{"formula": "NiAs-type TiSe", "sg": "No. 194", "case": "biaxial ε_∥ = -2%, (11-20) plane", "xc": "PBEsol+DMFT", "γ [mJ/(mol K²)]": 4.102}
{"formula": "Cu2 Rh1 Ti1", "sg": "No. 139", "xc": "PBEsol+DMFT", "γ [mJ/(mol K²)]": 4.492}
{"formula": "S2 Se2 Ta1 V1", "sg": "No. 160", "case": "constrained to the TaMoS2Se2 lattice", "xc": "PBEsol+DMFT", "γ [mJ/(mol K²)]": 21.906}
{"formula": "Co1 In1 Sn4", "sg": "No. 123", "xc": "PBEsol+DMFT", "γ [mJ/(mol K²)]": 13.422}